{"compound": "RhPd5Al6", "space_group": "Cmmm", "method": "DFT (r2SCAN)", "width of hyperbolic range [eV]": 0.00, "mean interband ε2 from 800 to 2500 nm": 12}
{"compound": "C₁₁H₁₁BrN₂O₂", "space_group": "P2₁", "method": "r2SCAN+rVV10", "energy above hull [meV/atom]": 329, "cohesive energy [eV/atom]": 4.81, "density [g/cm³]": 1.82}
{"compound": "Lu(CH3ON)2(HCO2)3", "space_group": "C2", "method": "DFT (r2SCAN)", "remark": "signs depend on the cell's orientation", "piezoelectric strain coefficient (d14) [pC/N]": 3.9, "piezoelectric strain coefficient (d16) [pC/N]": 1.1, "piezoelectric strain coefficient (d21) [pC/N]": -0.5, "piezoelectric strain coefficient (d22) [pC/N]": 6.2, "piezoelectric strain coefficient (d23) [pC/N]": -1.2, "piezoelectric strain coefficient (d25) [pC/N]": 8.9}
{"compound": "La₃AuS₆", "space_group": "P-1", "system": "ε_biax = -3.6% in the (001) plane", "method": "hybrid DFT (HSE06)", "lowest optical phonon at the zone centre (negative if imaginary) [cm⁻¹]": 47.97}
{"compound": "YPt₂Zn₂", "space_group": "P2₁/m", "method": "DFT (r2SCAN)", "reflectance (450 nm) [%]": 46, "reflectance (550 nm) [%]": 49, "reflectance (633 nm) [%]": 54, "reflectance (650 nm) [%]": 56}
{"compound": "BaSc₂Si₃O₁₀", "space_group": "P2₁/m", "system": "barium-site potassium (KBa)", "method": "r2SCAN with HSE06 band edges", "remark": "further charges may be stable", "unpaired electrons (charge 0)": 1, "unpaired electrons (charge -1)": 0.00}
{"compound": "TiCo₃", "space_group": "C2/m", "system": "titanium-site hafnium (HfTi) (site 1 of 2), site fraction 1/9", "method": "DFT (PBEsol)", "density of states within about 0.4 eV of the Fermi level [states/eV per atom]": 1.275, "spin polarisation near the Fermi level [%]": -47.90, "net spin moment of the cell [μB]": 24.43, "largest spin moment on one atom [μB]": 1.129}
{"compound": "AlZrSbO₆", "space_group": "P4₂nm", "method": "DFT (r2SCAN)", "electron effective mass [m_e]": 0.97}
{"compound": "HfTi₅Fe₄", "space_group": "P4/mmm", "method": "DFT (r2SCAN)", "states at Fermi level with spin-orbit coupling [per eV per atom]": 0.55, "cohesive energy with spin-orbit coupling [eV/atom]": 4.91}
{"compound": "BaCu₂Se₂", "space_group": "P-3m1", "method": "SevenNet-0 (machine-learned potential)", "remark": "without LO-TO splitting", "highest zone-center phonon [cm-1]": 181}
{"compound": "La₂O₂Te(102)", "space_group": "I4/mmm", "method": "r2SCAN+rVV10", "surface energy [J/m2]": 0.94}
{"compound": "Mg₃Ni₂Cu", "space_group": "Cmmm", "method": "DFT (r2SCAN)", "absorption of a small sphere in water (400 to 700 nm) [μm²/μm³]": 17, "absorption of a small sphere in water (700 to 1350 nm) [μm²/μm³]": 5.1}
{"compound": "GdPtSi", "space_group": "I41md", "method": "DFT (r2SCAN)", "log moment slope with log volume": 0.02, "hydrostatic bulk modulus [GPa]": 126}
{"compound": "Ba3Rh2In3", "space_group": "Cmcm", "method": "DFT (r2SCAN)", "permittivity at 633 nm (ε1)": -4.1, "permittivity at 633 nm (ε2)": 16}
{"compound": "CuZn(OH)₃Cl", "space_group": "P2₁/m", "method": "r2SCAN+rVV10", "bulk modulus [GPa]": 46}
{"compound": "MoPdPt₁₄", "space_group": "P4/mmm", "method": "DFT (r2SCAN)", "field gradient Vzz (Pd) [×10²¹ V/m²]": 1.59, "field gradient's asymmetry (Pd)": 0.00, "quadrupole coupling size (Pd) [MHz]": 25.4, "highest NQR line (Pd) [MHz]": 7.63}
{"compound": "Rb₃Li₃Zn₃TeS₅", "space_group": "Imm2", "method": "DFT (r2SCAN)", "electronic permittivity by r2SCAN": 4.37}
{"compound": "RbPdUS₃", "space_group": "Cmcm", "method": "r2SCAN+rVV10", "formation energy [eV/atom]": -1.45}
{"compound": "V₄Ru₄Zn₃Cu", "space_group": "I4mm", "method": "DFT (LDA)", "density of states within about 0.4 eV of the Fermi level [states/eV per atom]": 0.633}
{"compound": "Gd₃YAl₄O₁₂", "space_group": "Pm", "method": "DFT (r2SCAN)", "volume [Å³/atom]": 10.3}
{"compound": "Ag₃TeS₃Cl", "space_group": "R3m", "method": "r2SCAN+rVV10", "nearest neighbours (Te–S) [Å]": 2.38, "nearest neighbours (Ag–S) [Å]": 2.51, "nearest neighbours (Ag–Cl) [Å]": 2.67}
{"compound": "InCrS₃", "space_group": "Cmc2₁", "method": "hybrid DFT (HSE06)", "calculated layer band gap [eV]": 2.33}
{"compound": "C₁₀H₁₆CdN₂O₄S₄", "space_group": "P-1", "method": "hybrid DFT (HSE06)", "calculated band gap [eV]": 5.39}
{"compound": "Ba₃SiO₅", "space_group": "I4/mcm", "system": "barium-site sodium (NaBa) (10-fold site), site fraction 1/12", "method": "r2SCAN+D3(BJ)-ATM", "net spin moment of the cell [μB]": 1, "largest spin moment on one atom [μB]": 0.248}